DFT results

chalcopyrite ZnSiAs2 [I-42d]; DFT-HSE06; calculated lowest direct bandgap: 1.77 eV; vs expt.: smallest direct gap 2.12 eV (chalcopyrite, 300 K, A transition, pseudodirect material)
Cs<sub>2</sub>ScBr<sub>5</sub> [Cmcm]; r2SCAN+rVV10; calculated lowest direct bandgap: 3.35 eV
Rb<sub>3</sub>FeO<sub>4</sub> [P-42c]; DFT-PBE; calculated lowest direct bandgap: 0.31 eV
SrCaIBr<sub>3</sub> [P2<sub>1</sub>]; DFT-HSE06; calculated lowest direct bandgap: 4.90 eV; calculated E<sub>g</sub> (with SOC): 4.72 eV
RbYS<sub>2</sub> [R-3m]; DFT-HSE06; calculated lowest direct bandgap: 3.99 eV
CaLu<sub>2</sub>O<sub>4</sub> [R-3m]; DFT-HSE06; calculated lowest direct bandgap: 5.64 eV
Cu<sub>6</sub>WSiSe<sub>8</sub> [F-43m]; DFT-HSE06; calculated lowest direct bandgap: 1.82 eV
YInS<sub>2</sub> [R-3m]; DFT-HSE06; calculated lowest direct bandgap: 2.62 eV
BeMnCl<sub>4</sub> [Pc]; r2SCAN+U; calculated lowest direct bandgap: 5.04 eV
silver tetrathioarsenate [I-42m]; r2SCAN+rVV10; calculated lowest direct bandgap: 0.76 eV
LiUO3 [R3c]; r2SCAN+U; calculated lowest direct bandgap: 2.38 eV
KTbS2 [R-3m]; DFT-HSE06 (remark: 4f levels left out); calculated lowest direct bandgap: 3.83 eV